{"formula": "Sr₄Cu₂O₇", "sg": "C2/m, no. 12", "xc": "r2SCAN+U", "cell volume V [Å³]": 422.5, "number of formula units Z": 2}
{"formula": "LaPtAsO6", "sg": "P312", "xc": "HSE06", "conventional cell volume [Å³]": 115.7, "number of atoms in the cell": 9, "volume per atom [Å³]": 12.86}
{"formula": "Fe₅CoPt₂", "sg": "I4/mmm, no. 139", "xc": "r2SCAN", "volume of the conventional unit cell (Z = 2) [Å³]": 208.0, "volume per atom [Å³]": 13.00}
{"formula": "Be₃GeP₂S₂", "sg": "P4̄m2, no. 115", "xc": "r2SCAN", "unit cell volume (8 atoms) [Å³]": 128.1, "volume per atom [Å³]": 16.01}
{"formula": "NaLiAl₂Te₄", "sg": "Pc, no. 7", "xc": "HSE06", "cell volume V [Å³]": 519.2, "number of formula units Z": 2}
{"formula": "MnRh2O4", "sg": "Fd-3m", "xc": "MACE-MPA-0 (machine-learned potential)", "remark": "not the ground state", "unit cell volume (Z = 8) [Å³]": 666.6, "volume per atom [Å³]": 11.90}
{"formula": "Fe21Ga7O40", "sg": "P1", "xc": "r2SCAN+U", "unit cell volume (Z = 1) [Å³]": 734.4}
{"formula": "AgCu₂Al₃In", "sg": "Amm2, no. 38", "xc": "r2SCAN", "unit cell volume (28 atoms) [Å³]": 444.6}
{"formula": "HfWS2Te2", "sg": "Cm", "xc": "rev-vdW-DF2", "unit-cell volume [Å³]": 279.4, "number of formula units Z": 2}
{"formula": "MgNbRu2", "sg": "Fm-3m", "xc": "r2SCAN", "conventional cell volume (16 atoms) [Å³]": 241.6, "volume per atom [Å³]": 15.10}
{"formula": "Ti₅Fe₄Ni", "sg": "P4/mmm, no. 123", "xc": "SevenNet-0 (machine-learned potential)", "unit cell volume (Z = 1) [Å³]": 131.0, "volume per atom [Å³]": 13.10}
{"formula": "GeSb₂Se₂Te₂", "sg": "R3m, no. 160", "xc": "rev-vdW-DF2", "volume of the conventional unit cell (hexagonal axes, Z = 3) [Å³]": 598.7, "volume per atom [Å³]": 28.51}
{"formula": "Lu₄S₄TeSe", "sg": "C2/m, no. 12", "xc": "HISS+SOC", "cell volume [Å³]": 542.9, "number of formula units Z": 2}
{"formula": "Be₃TaN₃", "sg": "P6̄m2, no. 187", "xc": "r2SCANh", "unit cell volume [Å³]": 54.95, "number of atoms in the cell": 7, "volume per atom [Å³]": 7.850}
{"formula": "PuPd2Si2", "sg": "I4/mmm", "xc": "PET-OMat-S (machine-learned potential)", "volume of the conventional unit cell (10 atoms) [Å³]": 172.5}
{"formula": "HfCr₄₇C₄₈", "sg": "P6̄2m, no. 189", "xc": "r2SCAN", "conventional cell volume (96 atoms) [Å³]": 794.9}
{"formula": "Li₂O", "sg": "I4₁/amd, no. 141", "xc": "r2SCAN", "unit cell volume [Å³]": 128.0, "number of atoms in the cell": 12}
{"formula": "Hg₂TeSe", "sg": "P4̄m2, no. 115", "xc": "r2SCAN", "volume of the unit cell [Å³]": 130.4, "number of formula units Z": 1}
{"formula": "YNbO₄", "sg": "P2₁, no. 4", "xc": "PBEsol", "cell volume V [Å³]": 141.0, "number of formula units Z": 2}
{"formula": "CeScSb2", "sg": "R-3m", "xc": "r2SCAN", "unit cell volume (hexagonal axes) [Å³]": 354.7, "number of formula units Z": 3}
{"formula": "Sc₂SbTe₅", "sg": "C2/m, no. 12", "xc": "r2SCAN+rVV10", "cell volume [Å³]": 1009, "number of atoms in the cell": 32}
{"formula": "Hf₃Ta₂N₆", "sg": "P3̄m1, no. 164", "xc": "r2SCAN", "cell volume V [Å³]": 133.5, "number of formula units Z": 1, "volume per atom [Å³]": 12.14}
{"formula": "CuTa₁₆Mo₇O₄₈", "sg": "P1, no. 1", "xc": "r2SCAN+U", "unit cell volume [Å³]": 893.5, "number of formula units Z": 1}
{"formula": "LiCu₃O₄", "sg": "Cmmm, no. 65", "xc": "r2SCAN", "unit cell volume [Å³]": 156.0, "number of formula units Z": 2, "volume per atom [Å³]": 9.750}